Simulation summary

Task: estimate the GGA-PBEsol result for CoIn2Sn in P63/mmc, #194.
Answer: volume of the conventional unit cell 159.4 Å³, number of atoms in the cell 8 and volume per atom 19.93 Å³

Task: estimate the r²SCAN result for Be2CF2O3 in Cmm2, #35.
Answer: cell volume 196.2 Å³ and number of atoms in the cell 16

Q: What does GGA-PBEsol give for InPd8 in I4/mmm, #139?
A: The unit cell volume is 270.3 Å³ and the number of atoms in the cell is 18.

Q: What does GGA-PBE give for AlMo2N4W in Cm, #8?
A: The unit cell volume (16 atoms) is 200.4 Å³.

Q: What does GGA-PBEsol give for AuCuRb2S2 in C2/m, #12?
A: The unit cell volume is 374.1 Å³, the number of formula units Z is 2 and the volume per atom is 31.17 Å³.

Q: What does HSEsol give for Br12Sr7 in R-3, #148?
A: The unit cell volume (hexagonal axes) is 2355 Å³, the number of atoms in the cell is 57 and the volume per atom is 41.31 Å³.

Q: What does r²SCAN give for Ga2O7Si2 in P21/c, #14?
A: The volume of the conventional unit cell (Z = 2) is 240.9 Å³.

Task: estimate the LDA result for AuInZr in F-43m, #216.
Answer: unit-cell volume 257.1 Å³ and number of formula units Z 4

Q: What does r²SCAN give for KSbTe2Y2 in P-3m1, #164?
A: The unit-cell volume (6 atoms) is 202.1 Å³ and the volume per atom is 33.69 Å³.

Q: What does r²SCAN give for Ga2O6Sr3 in C2/c, #15?
A: The unit cell volume is 861.1 Å³ and the number of formula units Z is 4.

Q: What does PW91 give for Te in C2/m, #12?
A: The cell volume V (6 atoms) is 198.2 Å³.

Task: estimate the OFR2 result for fcc Ni.
Answer: unit cell volume (4 atoms) 41.55 Å³ and volume per atom 10.39 Å³

Task: estimate the r²SCAN result for CaCsCuH4 in P21/m, #11.
Answer: unit cell volume 229.0 Å³ and number of formula units Z 2

Q: What does r2SCAN+rVV10 give for GaZr2 in I4/mcm, #140?
A: The unit-cell volume (Z = 4) is 242.0 Å³ and the volume per atom is 20.17 Å³.

Task: estimate the MS0 result for CdCl12Cs4Sc2 in R-3m, #166.
Answer: unit-cell volume (hexagonal axes, 57 atoms) 1745 Å³

Q: What does PET-OMAD-S+D3(BJ) (machine-learned potential) give for ordered Mg0.25Zn0.75S0.5Se0.5 in P3m1, #156?
A: The volume of the conventional unit cell (8 atoms) is 167.4 Å³.

Q: What does r2SCAN+rVV10 give for AgGeSiTe4 in P2/c, #13?
A: The volume of the conventional unit cell (Z = 4) is 883.1 Å³ and the volume per atom is 31.54 Å³.

Q: What does GGA-PBEsol give for C3Sc2W2 in C2/m, #12?
A: The unit cell volume (14 atoms) is 176.6 Å³ and the volume per atom is 12.61 Å³.

Task: estimate the MACE-MPA-0 (machine-learned potential) result for CuMnZr2 in Immm, #71.
Answer: volume of the unit cell (Z = 8) 545.3 Å³

Task: estimate the r²SCAN result for tetragonal CsO2 in I4/mmm.
Answer: volume of the conventional unit cell (Z = 2) 138.5 Å³ and volume per atom 23.08 Å³

Q: What does r2SCAN+rVV10 give for WPt2Se4Te2 in C2/m?
A: The cell volume V (Z = 2) is 416.6 Å³.

Q: What does PET-OMAD-S (machine-learned potential) give for CdO6Sn2Zn in R3, #146?
A: The volume of the conventional unit cell (hexagonal axes) is 364.7 Å³, the number of formula units Z is 3 and the volume per atom is 12.16 Å³.

Q: What does PET-OMAD-S (machine-learned potential) give for AgV3 in Pm-3m, #221?
A: The unit-cell volume (Z = 1) is 55.65 Å³.

Q: What does r2SCAN+rVV10 give for CsNaSe3Sn in Cmcm, #63?
A: The unit-cell volume (24 atoms) is 776.2 Å³ and the volume per atom is 32.34 Å³.